Computed values

r²SCAN gives Bi2CaZn (P4/nmm) a spectral bandwidth of optical hyperbolicity of 1.03 eV, a C* (CIE L*C*h) of 10, a lightness in CIE L*a*b* colour space of 75.6, an a* (+ red, − green) of -4, a colour coordinate b* of -9 and a lowest principal plasma energy of 0.99 eV.